Computed values

| compound | symmetry | system | method | lowest optical phonon at the zone centre (negative if imaginary) [cm⁻¹] |
|---|---|---|---|---|
| As2CuIn3S2 | No. 115 | in the unit cell of CuIn3P2S2 | DFT (PBEsol) | 30.84 |